Calculated properties

We ran r²SCAN on orthorhombic intermetallic Mn₆FeCo₅ (space group #71) and found that its cell volume is 284.4 Å³ and its number of atoms in the cell is 24. We ran GGA-PBEsol on Ba2PdCuP2 (space group P-6m2) and found that its cell volume V (6 atoms) is 138.1 Å³. When tetragonal intermetallic Pd₄CoNiIn₆ (space group #139) is calculated with HSEsol, the conventional cell volume is 393.0 Å³ and the number of atoms in the cell is 24. We ran r2SCAN+rVV10 on CoPtSe4 (space group P2/m) and found that its conventional cell volume (Z = 1) is 114.3 Å³ and its volume per atom is 19.05 Å³. When orthorhombic intermetallic Mo₂Ni₃Au₃ (space group #59) is calculated with EAM (force field) (remark: doubtful: it relaxed to a cell whose proportions differ from the given one's by over 8%), the volume of the unit cell (16 atoms) is 238.3 Å³ and the volume per atom is 14.89 Å³. We ran GGA-PBEsol on orthorhombic InGa₅NPBi₄ (space group #25) and found that its unit cell volume (Z = 1) is 313.0 Å³. We ran GGA-PBEsol on orthorhombic In₃AlSb₄ (indium aluminum antimonide) (space group #42) and found that its cell volume V is 1061 Å³ and its number of formula units Z is 4. We ran HSE on tetragonal IrVO₄ (iridium vanadium oxide) (space group #109) and found that its cell volume V is 243.4 Å³ and its number of atoms in the cell is 24. We ran r2SCAN+D3(BJ) on trigonal BaMn₂O₈ (barium manganese oxide) (space group #164) and found that its unit cell volume is 180.1 Å³ and its number of formula units Z is 1. We ran MACE-MPA-0 (machine-learned potential) on hexagonal FeNiP (iron nickel phosphide) (space group #189) and found that its unit cell volume (9 atoms) is 98.48 Å³. When orthorhombic TaSi₂ (tantalum silicide) (space group #63) is calculated with PET-OMAD-S (machine-learned potential) (remark: doubtful: it relaxed to a cell whose proportions differ from the given one's by over 8%), the unit cell volume is 175.1 Å³ and the number of formula units Z is 4. When Ca4DyO(BO3)3 (space group Cm) is calculated with r2SCAN+rVV10, the unit cell volume is 439.6 Å³ and the number of atoms in the cell is 36. We ran CHGNet 0.3.0 (machine-learned potential) on Pt (space group Fm-3m) and found that its conventional cell volume (4 atoms) is 62.88 Å³. When Sr2Ge4Te5S (space group C2/m) is calculated with MACE-MPA-0 (machine-learned potential), the cell volume V (24 atoms) is 708.7 Å³. We ran r²SCAN on orthorhombic Sr₂ZnO₃ (strontium zinc oxide) (space group #44) and found that its conventional cell volume (Z = 2) is 180.6 Å³. We ran r²SCAN on triclinic BaAu₆Ge₄ (barium gold germanide) (space group #1) and found that its conventional cell volume (Z = 1) is 239.1 Å³. When trigonal ZrSi₅C₅Sn (space group #143) is calculated with PET-OMat-S (machine-learned potential), the cell volume (Z = 1) is 152.1 Å³ and the volume per atom is 12.67 Å³. When tetragonal intermetallic TiWCoAl₅ (space group #123) is calculated with RPBE, the cell volume is 119.7 Å³, the number of atoms in the cell is 8 and the volume per atom is 14.96 Å³. We ran MACE-MPA-0 (machine-learned potential) on anatase-type ZrO₂ and found that its unit-cell volume (Z = 4) is 179.9 Å³ and its volume per atom is 14.99 Å³. When monoclinic Sr₄SnPbO₈ (strontium tin lead oxide) (space group #12) is calculated with GGA-PBEsol, the volume of the unit cell is 430.5 Å³, the number of atoms in the cell is 28 and the volume per atom is 15.37 Å³. When monoclinic Sn₅GeS₂Se₂Te₂ (space group #8) is calculated with HSE, the unit cell volume (24 atoms) is 675.0 Å³. When tetragonal HfCoGe₂ (hafnium cobalt germanide) (space group #129) is calculated with r²SCAN, the volume of the unit cell (Z = 2) is 126.2 Å³. We ran rev-vdW-DF2 on Ge2Ga2Te5 (space group P-3m1) and found that its volume of the unit cell (Z = 1) is 244.4 Å³. We ran HSE on monoclinic B₈P₃As₄Sb (space group #6) and found that its unit cell volume (16 atoms) is 212.8 Å³.